Li2Mg4BeSe6 in I-4
functional: HSEsol
total spin moment per formula unit: 0.00 μB

TiIrVO6 in P-421m, #113
functional: r²SCAN
magnetic moment per formula unit: 0.00 μB

ZrNb3 in P4/mmm, #123
functional: r²SCAN
magnetic moment per formula unit: 0.00 μB

manganese aluminum (MnAl) in I41/amd, #141
functional: r²SCAN
magnetic moment: 3.01 μB per formula unit

CdZr(BO3)2 in R-3, #148
functional: r²SCAN
net moment: 0.00 μB/formula unit

Rb2HgPdCl6 in I4/m
functional: r2SCAN+rVV10
total moment μ_tot: 0.00 μB per formula unit

MnFe2Co in Pmmm
functional: GGA-PBEsol
remark: another spin order may be lower
net magnetic moment: 8.05 μB/formula unit

CsBa2Ta3O10 in P4/mmm, #123
functional: HSE06
net magnetic moment: 0.00 μB per formula unit